DFT results

Compound & Space group & Functional & Result \\
\hline
CeCuSn & P63/mmc & r2SCAN meta-GGA & Bader partial charge averaged over Ce sites 1.50 e; Bader partial charge averaged over Cu sites -0.48 e; Bader partial charge averaged over Sn sites -1.02 e \\
ReAcPO & P4/nmm & r2SCAN meta-GGA & Bader partial charge averaged over Ac sites 2.13 e; Bader partial charge averaged over Re sites 0.22 e; Bader partial charge averaged over P sites -0.92 e; Bader partial charge averaged over O sites -1.43 e \\
lanthanum rhodium indium germanide La$_{3}$Rh$_{2}$In$_{3}$Ge & P-62m & r2SCAN meta-GGA & Bader partial charge averaged over La sites 1.40 e; Bader partial charge averaged over Rh sites -1.37 e; Bader partial charge averaged over In sites -0.16 e; Bader partial charge averaged over Ge sites -0.98 e \\
CsTlPb2Br6 & R3 & r2SCAN+rVV10 & Bader partial charge averaged over Cs sites 0.87 e; Bader partial charge averaged over Tl sites 0.72 e; Bader partial charge averaged over Pb sites 1.20 e; Bader partial charge averaged over Br sites -0.67 e \\
Ta-V-Cu compound Ta$_{2}$V$_{3}$Cu & P6$_{3}$/mmc & r2SCAN meta-GGA & Bader partial charge averaged over Ta sites 0.40 e; Bader partial charge averaged over V sites 0.12 e; Bader partial charge averaged over Cu sites -1.15 e \\
Sc-Hf-Ru-Al compound ScHf$_{2}$Ru$_{4}$Al & R-3m & r2SCAN meta-GGA & Bader partial charge averaged over Sc sites 1.52 e; Bader partial charge averaged over Hf sites 1.54 e; Bader partial charge averaged over Ru sites -1.56 e; Bader partial charge averaged over Al sites 1.63 e \\
Mg-Nb-Rh-In compound Mg$_{2}$NbRh$_{4}$In & P4/mmm & r2SCAN meta-GGA & Bader partial charge averaged over Mg sites 1.60 e; Bader partial charge averaged over Nb sites 1.34 e; Bader partial charge averaged over Rh sites -1.24 e; Bader partial charge averaged over In sites 0.44 e \\
Mg-Cu-Zn compound MgCu$_{5}$Zn$_{2}$ & P4/mmm & r2SCAN meta-GGA & Bader partial charge averaged over Mg sites 1.58 e; Bader partial charge averaged over Cu sites -0.31 e; Bader partial charge averaged over Zn sites -0.01 e \\
Ni-Au-Bi compound NiAuBi & F-43m & r2SCAN meta-GGA & Bader partial charge averaged over Ni sites 0.02 e; Bader partial charge averaged over Au sites -0.51 e; Bader partial charge averaged over Bi sites 0.49 e \\
CsLiWO4 & Cc & r2SCAN meta-GGA & Bader partial charge averaged over Cs sites 0.90 e; Bader partial charge averaged over Li sites 0.90 e; Bader partial charge averaged over W sites 2.92 e; Bader partial charge averaged over O sites -1.18 e \\
ScMgSn2 & I4/mmm & r2SCAN meta-GGA & Bader partial charge averaged over Sc sites 1.33 e; Bader partial charge averaged over Mg sites 1.33 e; Bader partial charge averaged over Sn sites -1.33 e \\
Y-Pd-Ga compound Y$_{4}$PdGa & C2/c & r2SCAN meta-GGA & Bader partial charge averaged over Y sites 1.18 e; Bader partial charge averaged over Pd sites -2.20 e; Bader partial charge averaged over Ga sites -2.52 e \\
AmNiAtO$_{6}$ & P312 & r2SCAN+U & Bader partial charge averaged over Ni sites 1.37 e; Bader partial charge averaged over Am sites 2.49 e; Bader partial charge averaged over At sites 2.83 e; Bader partial charge averaged over O sites -1.11 e \\
Ho-Au compound Ho$_{2}$Au & Pnma & r2SCAN meta-GGA & Bader partial charge averaged over Ho sites 1.35 e; Bader partial charge averaged over Au sites -2.70 e \\
Cs-Au compound Cs$_{4}$Au$_{3}$ & I-43d & r2SCAN meta-GGA & Bader partial charge averaged over Cs sites 0.71 e; Bader partial charge averaged over Au sites -0.95 e \\
LaAlV2O8 & P-3m1 & r2SCAN meta-GGA & Bader partial charge averaged over La sites 2.26 e; Bader partial charge averaged over Al sites 2.61 e; Bader partial charge averaged over V sites 2.28 e; Bader partial charge averaged over O sites -1.18 e \\